Simulation summary

Formula, Space group, System, Theory, Result, lab value
orthorhombic SrSc2O4, "Pnma, No. 62", hydrogen at an interstitial site (H_i), r2SCAN with HSE06 band edges, (+1/−1) thermodynamic transition level above the valence band edge 3.95 eV; (+1/−1) thermodynamic transition level below the conduction band edge 1.20 eV, -
hexagonal Ti3SiC2, "P6_3/mmc, No. 194", -, "PET-OMAD, Reuss's bound at 300 K, on a structure that the potential relaxed and DFT didn't", bulk modulus 176 GPa, bulk modulus = 206 GPa (MAX phase)
tetragonal InGaP2 (001) [zincblende (100)] deposited on cubic PtP2 (100), -, -, r2SCAN+rVV10, shortest distance across the interface 2.22 angstrom, -
trigonal Ba3MgSb2O9, "P-3m1, No. 164", -, r²SCAN, vibrational Helmholtz energy A_vib at 50 K 57 meV per atom; vibrational Helmholtz energy A_vib at 100 K 55 meV per atom; vibrational Helmholtz energy A_vib at 200 K 45 meV per atom; vibrational Helmholtz energy A_vib at 298 K 25 meV per atom; vibrational Helmholtz energy A_vib at 600 K -71 meV per atom; vibrational Helmholtz energy A_vib at 1000 K -256 meV per atom, -
ThCr2Si2-type CeIr2Si2, -, "(101) slab, terminated by half a layer of Ce over Ir", r²SCAN, average surface stress (fxx + fyy)/2 (positive in tension) 0.3 N/m, -
AgAlO2, I-42d, -, BLYP, heat of formation -2.13 eV/atom, -
monoclinic CdSb2S4, "C2/m, No. 12", -, HSE06, mean atomic volume 28.2 Å3/atom, -
NbNi3, -, "(0001) film, about 13 Å thick", HSE06, calculated bandgap energy 0.00 eV, -